| crystal | symmetry | functional | result |
|---|---|---|---|
| LaNi | P6_3/mmc | MACE-MPA-0 (machine-learned potential) | unit-cell volume (4 atoms) 93.60 Å³ |
| Te3Y | Cmcm | PBE+D3(BJ) | conventional cell volume 460.5 Å³; number of formula units Z 4 |
| Pa4SeTcTe2 | P2/m | r2SCAN+rVV10 | unit cell volume 207.7 Å³; number of formula units Z 1 |
| In2Te3 | Imm2 | optB86b-vdW | conventional cell volume 360.1 Å³; number of formula units Z 2 |
| Ge2PbSi | P3m1 | MACE-MPA-0 (machine-learned potential) | unit cell volume (8 atoms) 212.5 Å³; volume per atom 26.56 Å³ |
| CaGaO6SbSr | I-4 | DFT-PBEsol | unit cell volume 237.7 Å³; number of formula units Z 2 |
| AlIrOsZr | F-43m | DFT-PBEsol | unit cell volume (16 atoms) 246.4 Å³ |
| KS2Yb | P6_3/mmc | MS2 | unit cell volume (8 atoms) 197.2 Å³ |
| Pd2S2SeTe | P1 | DFT-PBEsol | volume of the unit cell 508.1 Å³; number of formula units Z 4 |
| MoO4Sn | Cmmm | DFT-PBE | unit cell volume (12 atoms) 146.3 Å³ |
| Ca5O13V3 | P6_3/m | DFT (r2SCAN) | conventional cell volume 580.4 Å³; number of atoms in the cell 42 |
| IK10N3 | P-6m2 | revPBE | cell volume 556.3 Å³; number of formula units Z 1 |
| Cu10InSn | C2/m | hybrid DFT (HSE06) | cell volume 325.9 Å³; number of atoms in the cell 24 |
| InS6Sc3 | I4_1/amd | r2SCAN+rVV10 | unit cell volume (80 atoms) 1817 Å³ |
| 1T-Se2V | - | r2SCAN+rVV10 | volume of the unit cell 61.77 Å³; number of formula units Z 1 |
| TiFeIrGa | F-43m | PET-OMat-S (machine-learned potential) | unit-cell volume (Z = 4) 216.4 Å³ |
| As5Ba3Hf3P | Cm | HISS | unit cell volume 628.6 Å³; number of atoms in the cell 24; volume per atom 26.19 Å³ |
| Pb2Pd3S2 | I2_13 | DFT (r2SCAN) | unit cell volume 591.4 Å³; number of formula units Z 4 |
| Mg4SnTe5 | I4/mmm | hybrid DFT (HSE06) | cell volume V (Z = 2) 548.5 Å³ |
| ordered Mo0.75W0.25O3 | P1 | PBE+rVV10L+U | unit cell volume (16 atoms) 214.1 Å³ |
| Al3Ga2PAs4 | R3m | DFT-PBEsol | unit cell volume (hexagonal axes) 669.4 Å³; number of formula units Z 3 |
| SrS2 | C2/c | PET-OMat-S (machine-learned potential) | unit cell volume 314.3 Å³; number of atoms in the cell 12 |
| PtAu | P4/nmm | DFT (r2SCAN) | unit cell volume 65.41 Å³; number of formula units Z 2 |
| Cr3Cu2O8Sb | R-3m | PBE+U | volume of the conventional unit cell (hexagonal axes) 484.3 Å³; number of formula units Z 3 |